Calculated properties

intermetallic CoAg₂Cu₂ (I4/mmm, tetragonal), +2% equibiaxial strain in (001) by PBEsol+DMFT => electronic heat capacity coefficient γ 64.45 mJ/(mol K²)
intermetallic HfNi₄Au (F4̄3m, cubic) by PBEsol+DMFT => electronic heat capacity coefficient γ 13.776 mJ/(mol K²)
amorphous Ni44Pt31P25 by r2SCAN (remark: a learned potential made the glass) => vibrational entropy at 300 K 4.03 k_B per atom, zero-point energy 35.2 meV/atom
intermetallic Li₄Mg₂HgTl (P4̄m2, tetragonal) by r2SCAN => energy above hull 6 meV/atom, cohesive energy 1.81 eV/atom, states at Fermi level 0.29 per eV per atom, unenhanced Sommerfeld coefficient 5.52 mJ/(mol K²), density 5.28 g/cm³, formation energy with spin-orbit coupling -0.304 eV/atom
Ti₄C₂AsSe (P6̄m2, hexagonal) by PBEsol+DMFT => electronic heat capacity coefficient γ 8.944 mJ/(mol K²)
NbCuAuZn (P4mm) by r2SCAN => energy above hull 67 meV/atom, cohesive energy 3.92 eV/atom, states at Fermi level 0.66 per eV per atom, unenhanced Sommerfeld coefficient 6.20 mJ/(mol K²), density 11.56 g/cm³, formation energy with spin-orbit coupling -0.128 eV/atom
HfZrAl2 (P4/mmm) by r2SCAN => energy above hull 83 meV/atom, cohesive energy 5.24 eV/atom, states at Fermi level 0.66 per eV per atom, unenhanced Sommerfeld coefficient 6.24 mJ/(mol K²), density 7.11 g/cm³, formation energy with spin-orbit coupling -0.433 eV/atom
HfMoS2Te2 (P3m1) by PBEsol+DMFT => electronic heat capacity coefficient γ 6.468 mJ/(mol K²)
intermetallic Y₄RuAg (F4̄3m, cubic) by r2SCAN => energy above hull 30 meV/atom, cohesive energy 4.55 eV/atom, states at Fermi level 1.26 per eV per atom, unenhanced Sommerfeld coefficient 17.76 mJ/(mol K²), density 6.09 g/cm³
intermetallic La₂Rh₄AgSn₃ (P4̄m2, tetragonal) by r2SCAN => energy above hull 52 meV/atom, cohesive energy 4.91 eV/atom, states at Fermi level 0.50 per eV per atom, unenhanced Sommerfeld coefficient 11.8 mJ/(mol K²), density 8.93 g/cm³, formation energy with spin-orbit coupling -0.685 eV/atom
intermetallic BaPd₂GaSn (P4/nmm, tetragonal) by r2SCAN => energy above hull 46 meV/atom, cohesive energy 3.99 eV/atom, states at Fermi level 0.40 per eV per atom, unenhanced Sommerfeld coefficient 4.70 mJ/(mol K²), density 7.87 g/cm³, formation energy with spin-orbit coupling -0.716 eV/atom
CaAc₂Si₂ (calcium actinium silicide) (P4/mbm, tetragonal) by r2SCAN => energy above hull 0.0 meV/atom, cohesive energy 4.38 eV/atom, states at Fermi level 0.26 per eV per atom, unenhanced Sommerfeld coefficient 3.05 mJ/(mol K²), density 6.04 g/cm³, formation energy with spin-orbit coupling -0.683 eV/atom
chalcopyrite MgSiP₂ by PET-OMAD-S (machine-learned potential) => lowest optical phonon at the zone centre (negative if imaginary) 111.7 cm⁻¹, mean linear thermal expansion coefficient at 300 K 3.396 10⁻⁶/K, mean Grüneisen parameter at 300 K 0.440, heat capacity at constant pressure at 300 K 83.64 J/(mol K), entropy at 298.15 K 92.00 J/(mol K)
intermetallic ScHf₂Zr₅ (I4/mmm, tetragonal) by r2SCAN => energy above hull 106 meV/atom, cohesive energy 5.57 eV/atom, states at Fermi level 1.44 per eV per atom, unenhanced Sommerfeld coefficient 27.12 mJ/(mol K²), density 7.70 g/cm³, formation energy with spin-orbit coupling 0.077 eV/atom
SrFe₃Si₂ (strontium iron silicide) (P6₃/mmc, hexagonal) by r2SCAN => energy above hull 22 meV/atom, cohesive energy 4.49 eV/atom, states at Fermi level 0.46 per eV per atom, unenhanced Sommerfeld coefficient 6.54 mJ/(mol K²), density 5.12 g/cm³
Mg3NF3 (Pm-3m) by PBEsol => lowest optical phonon at the zone centre (negative if imaginary) 191.8 cm⁻¹, mean linear thermal expansion coefficient at 300 K 13.01 10⁻⁶/K, mean Grüneisen parameter at 300 K 1.446, heat capacity at constant pressure at 300 K 142.52 J/(mol K), entropy at 298.15 K 129.36 J/(mol K)